1. AgAu12Zn3 in P4/mmm: r²SCAN average interband dielectric loss factor ε″ over the 800–2500 nm band 28
2. ThPd6Hg in P4/mmm: r²SCAN average interband dielectric loss factor ε″ over the 800–2500 nm band 23
3. Sc2ZrNiIr2Al3 in Amm2: r²SCAN average interband dielectric loss factor ε″ over the 800–2500 nm band 36
4. Nb4CoNi in I422: r²SCAN average interband dielectric loss factor ε″ over the 800–2500 nm band 63